Calculated properties

rhombohedral SmTe2Tl (space group No. 166) by r2SCAN+rVV10 -> valence-band hole effective mass within the ab plane 0.25 m_e, effective hole mass along the crystallographic c axis 0.18 m_e
C4H8Cl2O2Sn (space group P21/c) by r2SCAN+rVV10 -> hole effective mass along b 2.8 m_e, effective mass of holes at 14° to the bc-plane normal 6.5 m_e, effective hole mass along a direction tilted 14° from the c axis 15 m_e
orthorhombic CNNaS (space group No. 62) by r2SCAN -> hole effective mass along b 0.82 m_e, effective hole mass along the crystallographic c axis 6.5 m_e, mh* (∥ a) 11 m_e
rhombohedral B2O6Sr2V (space group No. 166) by r2SCAN+U -> valence-band hole effective mass within the ab plane 5.0 m_e, effective hole mass along the crystallographic c axis 5.8 m_e
orthorhombic As4Na4Sr3 (space group No. 71) by r2SCAN+rVV10 -> hole effective mass along b 0.25 m_e, mh* (∥ a) 0.73 m_e, effective hole mass along the crystallographic c axis 1.9 m_e